Computed values

platinum digermanide (PtGe2) (Pnnm) was studied in PBEsol+SOC, where its relative increase in electrical resistivity with temperature at 300 K equals 0.36 % per K, its resistivity ρ at T = 77 K equals 4.8 uOhm cm, its ρ_wire (8 nm, 300 K, best of three axes) equals 34 uOhm cm, its electronic mean free path λ at T = 300 K weighted by contribution to the current equals 7.7 nm, its transport relaxation time τtr (Drude model, 300 K) equals 11 fs and its electronic heat conductivity λe at 300 K by the Wiedemann–Franz–Lorenz law equals 26 W/m·K. Within r²SCAN with HSE06 band edges, a vanadium substitutional on Zn in kesterite Ag2ZnGeS4 (optimal growth conditions for forming the defect) is found to have an E_form at the VBM (q = +3) of -0.06 eV, an E_form at the VBM (q = +2) of -0.57 eV, an E_form at the VBM (q = +1) of -0.45 eV, an E_form at the VBM (q = 0) of 1.04 eV, an E_form at the VBM (q = -1) of 3.47 eV and an E_form at the VBM (q = -2) of 6.04 eV. ordered Ba0.5Sr0.5CdBiH (P4mm) ((1,1) superlattice) was studied in r²SCAN, where its optical absorption threshold at 10 per micron equals 1.794 eV, its R at 589 nm equals 44.47 %, its n(589 nm) equals 4.650, its n(193 nm) equals 0.868 and its k at 193 nm equals 1.680. Rb3Pb2Br3Cl4 (Imm2) was studied in HSE06, where its calculated band-gap energy equals 3.08 eV. Ba2Zn3Si (Fmmm) was studied in r²SCAN, where its unscreened Drude plasma energy equals 2.41 eV, its lowest bare plasma energy over all polarisations equals 1.79 eV, its first (lowest) plasmon energy equals 9.89 eV, its plasmonic quality factor −ε1/ε2 at 633 nm equals 0.42, its solar absorptance αs (opaque) equals 47 % and its visible transmittance T_vis at a film thickness of 10 nm equals 46 %. Within r²SCAN, Mg3CdO4 (Cmmm) is found to have an electronic dielectric constant of 3.54, a lattice contribution to the static dielectric constant of 10.0, a RI of 1.88, a refractive index anisotropy (Δn) of 0.010, a normal-incidence reflectivity from ε∞ of 0.094 and an electronic polarisability of 9.06 Å³ per formula unit. The (100) surface of RuRh3 (I4/mmm) (5.7 Å film) was studied in r²SCAN, where its surface formation energy equals 2.77 J m⁻². Within BEEF-vdW, Nb2W2Mo(010) surface (Fmm2) (film thickness 6.8 Å) (remark: doubtful: it includes the strain energy of another functional's geometry) is found to have a surface formation energy of 2.94 J m⁻². Within r²SCAN+U+rVV10, CsBaCrCl6 (P312) is found to have a distance to the convex hull of 126 meV atom⁻¹ and a ρ of 2.80 g/cc. Within HSE06 with r²SCAN's spin-orbit shift, monolayer YOI stacked on monolayer WTeS is found to have a calculated band gap Eg of WTeS of 1.65 eV and a calculated band gap Eg of YOI of 4.44 eV. A Mg substitutional on Cu in ordered Cu3Ta0.5Nb0.5Se4 (F-43m) was studied in r²SCAN with HSE06 band edges (remark: further charges may be stable), where its ZPL energy for hole capture by the 0 charge state equals 1.42 eV, its lattice relaxation energy for hole capture by the 0 charge state equals 0.11 eV, its average phonon energy ⟨ħω⟩ for hole trapping at a defect of charge 0 equals 32 meV, its lower limit of the Huang-Rhys parameter for hole capture at q = 0 equals 3.6, its classical barrier ΔEb for non-radiative hole capture in the 0 charge state equals 3.79 eV and its emission maximum assuming radiative hole capture by a center of charge 0 equals 1.31 eV. Within r²SCAN+rVV10, C32H30O8S2 (P-1) is found to have an average net Bader charge per C atom of 0.18 e, an average net Bader charge per H atom of 0.14 e, an average net Bader charge per O atom of -1.25 e and an average net Bader charge per S atom of 0.04 e.